An Al-for-Ti substitution in titania(B) (Wyckoff position 4i (0.19, 0, 0.78)) was studied in r²SCAN with HSE06 band edges (remark: further charges may be stable), where its unpaired electrons (charge 0) equals 1 and its unpaired electrons (charge -1) equals 0.00.
Ga₄AsPSb₂ (I4̄) (+1.5% [100] uniaxial strain, lateral dimensions fixed) was studied in HSE06 hybrid DFT, where its lowest optical phonon at the zone centre (negative if imaginary) equals 72.83 cm⁻¹.
Within HSE06 hybrid DFT, AgAuIn₂S₄ (I4̄2m) is found to have a calculated band gap of 0.78 eV.
Within r²SCAN+rVV10, Na₃CaIn₃Cl₈ (R3̄m) is found to have a field gradient Vzz (Na) of 0.139 ×10²¹ V/m², a field gradient's asymmetry (Na) of 0.79, a quadrupole coupling size (Na) of 0.350 MHz, a highest NQR line (Na) of 0.192 MHz, a field gradient Vzz (Ca) of 0.31 ×10²¹ V/m² and a field gradient's asymmetry (Ca) of 0.00.